Calculated properties

Within TPSS, Mo2N in R-3m is found to have a cell volume (hexagonal axes, 9 atoms) of 108.4 Å³. Within r²SCAN+rVV10, BiMgVO5 in P21/c is found to have a cell volume of 438.4 Å³ and a number of atoms in the cell of 32. Within DFT-PBE, Tl3Cl2Br in P-6m2 is found to have a cell volume (6 atoms) of 215.0 Å³ and a volume per atom of 35.84 Å³. intermetallic Ta3Mn3Sn2 in P-6m2 was studied in DFT-PBEsol, where its cell volume (Z = 1) equals 129.5 Å³. Zr2WN3 (zirconium tungsten nitride) in P-3m1 was studied in DFT-PBEsol, where its cell volume equals 66.53 Å³, its number of atoms in the cell equals 6 and its volume per atom equals 11.09 Å³. Within DFT-r2SCAN, SrOsSi2 (strontium osmium silicide) in Cmcm is found to have a cell volume of 326.6 Å³ and a number of atoms in the cell of 16. Pd3Sn in Pmmn was studied in r²SCAN-L, where its cell volume (8 atoms) equals 130.8 Å³. intermetallic Ti4VAl3 in I4/mmm was studied in DFT-HSE06, where its cell volume (Z = 2) equals 249.7 Å³. Within DFT-PBE, hexagonal lithium iodide is found to have a cell volume of 133.7 Å³, a number of formula units Z of 2 and a volume per atom of 33.42 Å³. CaZrO3 in R-3c was studied in DFT-HSE06, where its cell volume (hexagonal axes) equals 393.9 Å³, its number of formula units Z equals 6 and its volume per atom equals 13.13 Å³. Within r²SCAN+D3(BJ), HfSSe in P3m1 is found to have a cell volume (Z = 4) of 283.4 Å³. NbOsP (niobium osmium phosphide) in F-43m was studied in DFT-r2SCAN, where its cell volume equals 202.5 Å³ and its number of formula units Z equals 4. Within MACE-MPA-0 (machine-learned potential), intermetallic CuCo3 in P-6m2 is found to have a cell volume of 44.77 Å³ and a number of formula units Z of 1. Within r²SCAN+rVV10, orthorhombic perovskite cesium strontium chloride is found to have a cell volume (20 atoms) of 693.2 Å³. Within r²SCAN+rVV10, BN in F-43m is found to have a cell volume (Z = 4) of 47.07 Å³. Within DFT-r2SCAN, Ho3Hg in Pnma is found to have a cell volume (Z = 4) of 462.1 Å³ and a volume per atom of 28.88 Å³. Within DFT-r2SCAN, YAlB2O6 in P6_3/m is found to have a cell volume (Z = 4) of 390.4 Å³. Within r²SCAN+rVV10, Ba2PrInTe5 in Cmc21 is found to have a cell volume (36 atoms) of 1337 Å³. Within PET-MAD-S 1.6 (machine-learned potential), Al2GaAs2P in I-4m2 is found to have a cell volume (12 atoms) of 265.0 Å³. CSi11 in P3m1 was studied in SevenNet-l3i5 (machine-learned potential), where its cell volume equals 225.8 Å³ and its number of formula units Z equals 1. Within DFT (LDA), ScSi2 in Cmcm is found to have a cell volume of 189.9 Å³ and a number of formula units Z of 4. intermetallic MoIr2Al in P4/mmm was studied in SCAN+rVV10, where its cell volume (4 atoms) equals 54.68 Å³ and its volume per atom equals 13.67 Å³. Within DFT-PBEsol, zinc sulfide in P6_3mc is found to have a cell volume of 614.3 Å³ and a number of formula units Z of 16. intermetallic Zr6Ru2Li3Zn in I4mm was studied in r²SCAN+SOC, where its cell volume equals 435.9 Å³ and its number of atoms in the cell equals 24. M'-YTaO4 in P2/c was studied in MACE-MPA-0+D3(BJ) (machine-learned potential), where its cell volume (12 atoms) equals 149.3 Å³ and its volume per atom equals 12.44 Å³. C6H15N3OP2 in P-3 was studied in r²SCAN+rVV10, where its cell volume (54 atoms) equals 467.1 Å³. Within r²SCAN+rVV10, CrGeTe3 in R-3 is found to have a cell volume (hexagonal axes) of 850.2 Å³ and a number of formula units Z of 6. Within DFT-r2SCAN, LiLuF4 in Pnma is found to have a cell volume (Z = 4) of 260.4 Å³. Al4NSb3 in I-42m was studied in DFT (LDA), where its cell volume equals 354.1 Å³, its number of formula units Z equals 2 and its volume per atom equals 22.13 Å³. Within rev-vdW-DF2, Bi2In2Ga2Se9 (bismuth indium gallium selenide) in C2/m is found to have a cell volume of 771.3 Å³, a number of formula units Z of 2 and a volume per atom of 25.71 Å³. Ti3VC4 (titanium vanadium carbide) in R-3m was studied in DFT-r2SCAN, where its cell volume (hexagonal axes) equals 235.0 Å³ and its number of formula units Z equals 3. Within r²SCAN+rVV10, orthorhombic chromium vanadate in Cmcm is found to have a cell volume (Z = 4) of 270.7 Å³ and a volume per atom of 11.28 Å³.